Q: What does r2SCAN+U give for orthorhombic FeMn3Sr6O14 [Amm2, #38]?
A: The spin polarisation of the current is 100 %.

Task: estimate the r2SCAN+rVV10 result for monoclinic U2AgNa3Se6 [C2/m, #12].
Answer: spin polarisation of the current 100 %

Q: What does r²SCAN give for monoclinic Cu3CaRb2F12 [C2/m, #12]?
A: The spin polarisation of the current is -61 %.

Task: estimate the r2SCAN+U result for rhombohedral Ce3NaK4O8 [R-3m, #166].
Answer: spin polarisation of the current 100 %

Q: What does r²SCAN give for tetragonal Ru3FeLa4As4O4 [P-42m, #111]?
A: The spin polarisation of the current is 31 %.

Task: estimate the r²SCAN result for rhombohedral MnCe3Na4S8 [R-3m, #166].
Answer: spin polarisation of the current 100 %

Q: What does r2SCAN+rVV10 give for orthorhombic MnNaCsS3 [Cmcm, #63]?
A: The spin polarisation of the current is 100 %.

Task: estimate the r²SCAN result for monoclinic TlCu2O10Se2 [C2/m, #12].
Answer: spin polarisation of the current -100 %